First-principles data

Task: estimate the r2SCAN+rVV10 result for ordered MoSe1.75S0.25 (Cm, no. 8).
Answer: volume of the unit cell 502.5 Å³ and number of atoms in the cell 24

Q: What does HSE06+D3 give for InCu2BSe4 (I-4, no. 82)?
A: The cell volume V is 318.6 Å³, the number of formula units Z is 2 and the volume per atom is 19.91 Å³.

Task: estimate the DFT (PBE) result for Ta3Sb2 (R-3m).
Answer: unit-cell volume (hexagonal axes) 644.7 Å³ and number of formula units Z 6

Task: estimate the DFT (PBEsol) result for MgZn4O5 (P63mc).
Answer: unit cell volume 237.2 Å³, number of formula units Z 2 and volume per atom 11.86 Å³

Q: What does r2SCAN+rVV10 give for orthorhombic ZnSnN2 (Pna21)?
A: The volume of the unit cell is 214.2 Å³ and the number of formula units Z is 4.

Task: estimate the PET-MAD-S 1.6 (machine-learned potential) result for ZrV9 (P-6m2, no. 187).
Answer: volume of the unit cell 146.4 Å³ and number of atoms in the cell 10

Q: What does DFT (r2SCAN) give for Cu2Sr (I4_1/amd, no. 141)?
A: The volume of the unit cell is 264.0 Å³, the number of formula units Z is 4 and the volume per atom is 22.00 Å³.

Task: estimate the DFT (r2SCAN) result for CSi3 (Pmmn).
Answer: cell volume 118.5 Å³ and number of formula units Z 2

Q: What does DFT (r2SCAN) give for SrNa2Cl4 (Cmcm, no. 63)?
A: The unit cell volume (28 atoms) is 696.1 Å³.

Q: What does DFT (r2SCAN) give for perovskite LuNdO3?
A: The unit cell volume (20 atoms) is 286.2 Å³ and the volume per atom is 14.31 Å³.

Q: What does DFT (PBEsol) give for AuBGeS4 (I-4, no. 82)?
A: The unit cell volume is 267.4 Å³ and the number of atoms in the cell is 14.

Q: What does DFT (r2SCAN) give for orthorhombic Cu2BaSe2?
A: The unit cell volume is 433.4 Å³ and the number of formula units Z is 4.